Simulation summary

At the r²SCAN level, AlHf4N2S (P-6m2) shows an E_above_hull of 104 meV atom⁻¹, a crystal binding energy relative to isolated atoms of 6.60 eV atom⁻¹, an electronic density of states at the Fermi level N(E_F) of 0.31 per eV per atom, a bare Sommerfeld coefficient of 5.84 mJ/(mol K²), a calculated density of 11.09 g/cm^3 and a DFT+SOC formation energy of -1.399 eV atom⁻¹.